First-principles data

CaBiCrO5 (space group Pbca); r2SCAN+U; magnitude of e²qQ/h at the Bi site: 617 MHz; max. NQR freq. (Bi): 102 MHz; electric field gradient V_zz at Cr: 7.36 ×10²¹ V/m²; asymmetry parameter of the electric field gradient at Cr: 0.76; magnitude of e²qQ/h at the Cr site: 26.7 MHz; max. NQR freq. (Cr): 14.6 MHz
Zn3WN4 (space group Pmn21); G0W0@r2SCAN (with r2SCAN's spin-orbit coupling added); calculated lowest direct G₀W₀ quasiparticle gap including SOC: 4.03 eV; calculated G₀W₀+SOC gap difference E_g(direct) − E_g(fundamental): 0.25 eV
GeSbS (space group Pnna); r2SCAN+rVV10; calculated energy gap: 1.7 eV
Ga3AlN4 (space group Cm), hole carriers; r2SCAN + spin-orbit coupling; maximum S²σ/τ at 300 K: 15 ×10¹⁰ W/(m K² s); maximum S²σ/τ at 600 K: 42 ×10¹⁰ W/(m K² s); maximum S²σ/τ at 900 K: 68 ×10¹⁰ W/(m K² s)
Bi3TaO7 (space group P-1), substitutional Mn on the Ta site (Mn_{Ta}), crystallographic site 1b, atomic coordinates (0, 0, 0.5); r2SCAN with HSE06 band edges (remark: further charges may be stable); zero-phonon line for hole capture in charge state -2: 1.95 eV; relaxation energy for hole capture in charge state -2: 1.02 eV; mean energy of the phonons coupled to hole capture by a centre of charge -2: 60 meV; lower bound on the electron–phonon coupling strength (Huang–Rhys S) for hole capture at defect charge -2: 16.8; classical barrier for nonradiative hole capture in charge state -2: 0.21 eV; PL peak position for radiative hole capture by the -2 charge state: 0.93 eV
SrPdMnSi2 (space group F222); HISS; D(E) averaged from about 0.4 eV below to about 0.4 eV above E_F: 0.310 states/eV per atom; spin polarisation near the Fermi level: 12.57 %; maximum atom-resolved spin moment: 4.362 Bohr magnetons
Tl4ErY3S8 (space group R-3m); r2SCAN+rVV10; electron effective mass m_n* (density of states): 1.7 mₑ; N_c at 300 K: 5.6e+19 cm^-3; spacing of the two lowest CBs: 0.00 eV; m_h*: 0.36 mₑ; hole DOS mass m_dh: 0.41 mₑ; N_V (300 K): 6.5e+18 cm^-3
C7H11CuI2N2 (space group C2/m); r2SCAN+rVV10; E_form: -0.2 eV/atom
K2Pd3PaS6 (space group Fmmm); r²SCAN; E_form: -1.2 eV/atom
Tl2AgNpCl8 (space group P2/m); r2SCAN+rVV10; total magnetic moment per atom: 0.0 μB/atom
MgZr5Ru6 (space group Immm); r²SCAN; zirconium 4d density of states at the Fermi energy per eV per zirconium atom: 0.24; ruthenium 4d density of states at the Fermi energy per eV per ruthenium atom: 0.25
Fm-3m SrS(100) on Fm-3m MgO(100), fit 2; r2SCAN+rVV10; work per unit area to separate the interface into two free surfaces: 0.471 J/m2; minimum distance across the interface d_min: 2.68 Å; interface dipole Δ: 0.0146 eV